Computed values

## Ta5MoN6 [P-6]
DFT (r2SCAN) results
unit cell volume: 135.4 Å³
number of atoms in the cell: 12

## NbCuTe2 [P21/m]
SevenNet-0 (machine-learned potential) results
volume of the unit cell: 183.0 Å³
number of atoms in the cell: 8
volume per atom: 22.88 Å³

## monoclinic distrontium silicate
DFT (r2SCAN) results
unit cell volume: 391.4 Å³
number of atoms in the cell: 28

## Rh₁₂VTi₃ [No. 123]
DFT (r2SCAN) results
unit cell volume: 221.0 Å³
number of atoms in the cell: 16
volume per atom: 13.81 Å³

## GeBiSb3Te7 [P3m1]
DFT (LDA) results
unit cell volume: 368.2 Å³
number of formula units Z: 1

## ZrPt₂TeSe₅ [No. 8]
DFT (r2SCAN) results
unit cell volume: 463.3 Å³
number of atoms in the cell: 18
volume per atom: 25.74 Å³

## Sn₃In₄O₁₂ [No. 1]
DFT-PBEsol results
cell volume V (Z = 1): 232.2 Å³

## Pb4SnSe4Te [R-3m]
DFT-PBEsol results
cell volume V (hexagonal axes): 868.0 Å³
number of formula units Z: 3
volume per atom: 28.93 Å³

## Mn3Ir5P [P4/nmm]
DFT (r2SCAN) results
unit-cell volume: 249.3 Å³
number of formula units Z: 2

## Tl₃SrBa₂S₃Cl₃ [No. 8]
DFT (LDA) results
volume of the unit cell (24 atoms): 723.2 Å³

## Lu4O5S [P2/m]
DFT-PBE results
cell volume V: 302.0 Å³
number of atoms in the cell: 20

## CoZrSi [No. 62]
AM05 results
unit cell volume: 172.0 Å³
number of formula units Z: 4

## Zn₂Be₃Te₅ [No. 160]
MACE-MPA-0+D3(BJ) (machine-learned potential) results
volume of the unit cell (hexagonal axes): 739.6 Å³
number of formula units Z: 3
volume per atom: 24.65 Å³

## ordered CdI₁.₂₅Br₀.₇₅ [No. 6]
r2SCAN+D3(BJ) results
unit cell volume (12 atoms): 404.3 Å³

## CaSiI4 [P21/m]
r2SCAN+rVV10 results
volume of the conventional unit cell (12 atoms): 445.7 Å³

## GaRh₃CaGe [No. 187]
r2SCAN+D3(BJ)+SOC results
unit cell volume (6 atoms): 101.0 Å³

## α-elemental magnesium
PET-OMAD-S (machine-learned potential) results
cell volume V (2 atoms): 44.83 Å³
volume per atom: 22.41 Å³

## InTlCuAgSe₄ [No. 82]
DFT (r2SCAN) results
unit cell volume: 429.1 Å³
number of formula units Z: 2
volume per atom: 26.82 Å³

## LiGaSe₂ (lithium gallium diselenide) [No. 8]
PET-OMat-S+D3(BJ) (machine-learned potential) results
cell volume V (8 atoms): 181.4 Å³

## PuNi₂K₂S₄ [No. 12]
DFT (r2SCAN) results
conventional cell volume: 397.6 Å³
number of formula units Z: 2

## IrRuW₂ [No. 139]
r2SCAN+SOC results
unit cell volume (8 atoms): 118.5 Å³

## hcp hafnium metal
DFT-PBEsol results
volume of the unit cell: 43.36 Å³
number of atoms in the cell: 2
volume per atom: 21.68 Å³

## CoBTe₃ [No. 164]
r2SCAN+rVV10 results
volume of the unit cell: 221.7 Å³
number of atoms in the cell: 10

## Zn3V2O8 [P-1]
hybrid DFT (HSE06) results
unit cell volume: 163.6 Å³
number of formula units Z: 1